Calculated properties

HSE06 + spin-orbit coupling predicts that mobile holes (h⁺) in NaScCl4 (Pbcn, No. 60) (remark: The holes are so heavy that they may hop rather than move in bands, which the calculation assumes) has a Seebeck coefficient at 900 K and a carrier concentration of 1e+18 cm⁻³ of 817 μV/K, a Seebeck coefficient at 900 K and a carrier concentration of 1e+19 cm⁻³ of 618 μV/K, a Seebeck coefficient at 900 K and a carrier concentration of 1e+20 cm⁻³ of 420 μV/K and a Seebeck coefficient at 900 K and a carrier concentration of 1e+21 cm⁻³ of 224 μV/K.
r2SCAN+rVV10 and r2SCAN predicts that ordered Mg0.25Hg0.75S (P-43m, No. 215) has a peak electromechanical coupling k² of the shear thickness mode of 12.5 %, a largest thin-film piezoelectric coefficient e31,f of 0.80 C/m2 and an energy-harvesting figure of merit FOM_max of 4.1 GPa.
r2SCAN+rVV10 gives Ba2BiInS5 (Cmc21) a Ba 5p electron count per atom (filled states) of 6.0, a Ba 5p-band center vs. VBM (occupied states) of -12.00 eV, a Bi 6s electron count per atom (filled states) of 1.9, a Bi 6s-band center vs. VBM (occupied states) of -9.64 eV, a Bi 6p electron count per atom (filled states) of 2.2 and an In 5s electron count per atom (filled states) of 1.0.
r2SCAN+rVV10 predicts that K3TiMn2As3S (Cm, No. 8) has a site magnetic moment (max.) of 4.12 μB, a μ0M of 0.00 T and a magnetic energy difference ΔE = E_other − EFM (lowest-energy other order) of -64 meV per magnetic atom.
DFT (r2SCAN) predicts that Sc2Ni6B (R-3m) has a bandwidth of hyperbolic dispersion of 0.00 eV and an average interband contribution to Im(ε) in the 800–2500 nm range of 32.
r2SCAN+rVV10 predicts that Fr2LiTaS4 (Fddd, No. 70) has an energy above the hull (EAH) of 0.0 meV atom⁻¹, a volumetric mass density of 4.90 g/cm^3 and an energy of formation including the spin-orbit interaction of -1.460 eV atom⁻¹.
HSE06 + spin-orbit coupling predicts that electrons in K4ZnAs2 (R-3m) has a Seebeck coefficient at 900 K and a carrier concentration of 1e+18 cm⁻³ of -464 μV/K, a Seebeck coefficient at 900 K and a carrier concentration of 1e+19 cm⁻³ of -270 μV/K and a Seebeck coefficient at 900 K and a carrier concentration of 1e+20 cm⁻³ of -107 μV/K.
r2SCAN with HSE06 band edges gives the 4H-SiC (0001)–Ti2AlN interface (remark: this method failed its lab check) an electron barrier height of 0.62 eV and a hole barrier height of 2.51 eV.
DFT (r2SCAN) predicts that K3LiNp2O6 (C2/m) has a cell volume per atom of 16.1 Å^3/atom.
DFT (r2SCAN) predicts that Ba3Mg2Zn3 (Cmcm, No. 63) has a ρ × λ (worst axis) of 46.3 ×10⁻¹⁶ Ω m² and a current spin polarization of 4 %.
HSE06+BSE predicts that C8H5ClN4 (P-1) (+1% biaxial strain in the (001) plane) has a binding energy of the first direct exciton of 2.007 eV.
r2SCAN with HSE06 band edges gives a C dopant on an As site in ZnGeAsP (Cc, No. 9) (Δμ at the growth limit of lowest defect ΔHf) a charge-state 0 formation energy (EF at the VB maximum) of 2.69 eV and a charge-state -1 formation energy (EF at the VB maximum) of 2.72 eV.
Experimentally, Mg3Al2Si3O12 (Ia-3d) has a C44 of 91.6 GPa (pyrope, garnet, single crystal, 298 K). RPBE gives Mg3Al2Si3O12 (Ia-3d, No. 230) an elastic stiffness c33 of 248 GPa, an elastic stiffness c44 of 75.2 GPa and an elastic stiffness c66 of 75.2 GPa.
DFT (r2SCAN) gives La2MoO6 (P21/c) an effective mass of electrons along the crystallographic b axis of 2.0 m_0, a CB effective mass me* at 5° from the a* direction of 2.0 m_0 and an effective mass of electrons at an angle of 5° to the crystallographic c axis of 4.7 m_0.
r2SCAN+rVV10 predicts that Na2LiLaBr6 (R3, No. 146) has a formation energy from the elements of -1.93 eV atom⁻¹.
r2SCAN+rVV10 gives RbAgScCl5 (C2/c, No. 15) an effective mass of holes at 10° to the bc-plane normal of 2.0 m_0, a b-axis hole effective mass of 2.9 m_0 and a hole mass 10° off the c-axis of 4.0 m_0.
r2SCAN-L predicts that LuScSi (I4/mmm, No. 139) has an electronic density of states near the Fermi level (within about 0.2 eV) of 1.083 states/eV per atom.
DFT (r2SCAN) predicts that ScZrS2 (R3m, No. 160) has a bandwidth of hyperbolic dispersion of 0.00 eV and an average interband contribution to Im(ε) in the 800–2500 nm range of 30.
r2SCAN+rVV10 predicts that PtIn2I8 (C2/m, No. 12) has an I 5p-band center vs. VBM (occupied states) of -1.82 eV.
r2SCAN+U predicts that Li3Fe3CrO8 (C2/m, No. 12) has an effective mass of electrons at an angle of 18° to the crystallographic c axis of 3.5 m_0, an effective mass of electrons along the crystallographic b axis of 4.8 m_0 and a CB effective mass me* at 18° from the a* direction of 6.3 m_0.
DFT (r2SCAN) gives Ti3ON (R3c, No. 161) a mean Bader charge on titanium atoms of 1.13 e, a mean Bader charge on oxygen atoms of -1.47 e and a mean Bader charge on nitrogen atoms of -1.93 e.
r2SCAN + spin-orbit coupling predicts that As2Se2S (R-3m) (remark: The undoped crystal's own electrons and holes change the coefficient by 10 μV/K or more up to 10¹⁸ per cm³ at 600 K and up to 10¹⁹ at 900 K, and the second set's often at heavier doping and lower temperature too. Those values hang on the gap, and on giving electrons and holes the same relaxation time. r2SCAN usually makes a gap too narrow. HSE06 gives these bands a gap of 0.80 eV) has a S_undoped(300 K) of -330 μV/K, a S_undoped(600 K) of -101 μV/K and a S_undoped(900 K) of -61 μV/K.
r2SCAN shifted to the HSE06 gap gives Na3Pr(BO3)2 (P21/c, No. 14) (remark: 4f levels left out) a threshold energy for direct absorption of 1 per micrometer of 6.31 eV, a calculated offset of the absorption onset above the band gap of 0.71 eV, a threshold energy for direct absorption of 10 per micrometer of 7.12 eV, an α_dir(589 nm) of 0.00 per μm and a maximum theoretical PV efficiency for a 0.5-micrometer-thick absorber (direct absorption only) of 0.0 %.
DFT (r2SCAN) gives BaNdAl3O7 (Cmm2) a shear modulus of 56 GPa and a Young's modulus of 145 GPa.
HSE06 + spin-orbit coupling gives an InAs/Al0.5625Ga0.4375As0.4375Sb0.5625 heterostructure, pseudomorphic on GaSb(001) a conduction band discontinuity ΔEc (positive if higher in Al0.5625Ga0.4375As0.4375Sb0.5625) of 1.03 eV, a valence band discontinuity ΔEv (positive if higher in InAs) of -0.240 eV, a calculated energy gap of InAs of 0.263 eV and a calculated energy gap of Al0.5625Ga0.4375As0.4375Sb0.5625 of 1.06 eV.
PBEsol+DMFT predicts that Sc2CrH6 (Fm-3m) has a maximum long-time d-shell magnetic moment in the paramagnetic phase of 0.000 μB and a maximum instantaneous local moment of a d shell of 1.624 μB.
DFT (r2SCAN) predicts that Ti2Ni9Al (P4/mmm) has a Re εr at 633 nm wavelength of -7.5 and an imaginary part of the dielectric function at 633 nm of 40.
PET-OMAD-S (machine-learned potential) predicts that K2LiScI2Br4 (I4/m, No. 87) (biaxial ε∥ = -1.5%, (110) plane) has a cell volume per atom of 30.3 Å^3/atom.
DFT (r2SCAN) gives Ba7Ga4Ge9 (Fmm2) a plasma frequency ωp of 1.59 eV, an rms electron group velocity at EF of 2.68 ×10⁵ m/s, a figure of merit ρ0λ of 62.3 ×10⁻¹⁶ Ω m², a smallest intraband plasma frequency of 0.90 eV, an ωp,max of 2.38 eV and a ρλ along the most favorable axis of 31.3 ×10⁻¹⁶ Ω m².
DFT (PBEsol) predicts that V2BC (Cmcm, No. 63) has a K0 of 287 GPa.
DFT (r2SCAN) predicts that Ca3Ni6Zn2 (Im-3m, No. 229) has a reflectance dip wavelength of 470 nm and a reflectance at the dip minimum of 56 %.
r2SCAN+rVV10 with HSE06 band edges gives a Se dopant on a Cl site in WO2Cl2 (Pmc21, No. 26) (remark: further charges may be stable) a no-phonon line energy for hole trapping by the defect in charge state -1 of 2.28 eV, a relaxation energy for hole capture in charge state -1 of 0.75 eV, a mean phonon energy of the q → q + 1 hole-capture transition with q = -1 of 50 meV, a lower bound to the Huang-Rhys S factor for hole capture at a centre in charge state -1 of 14.9, a classical hole capture barrier from the configuration coordinate diagram (initial charge -1) of 0.78 eV and a peak emission energy Eem for hole capture at charge -1 (if radiative) of 1.53 eV.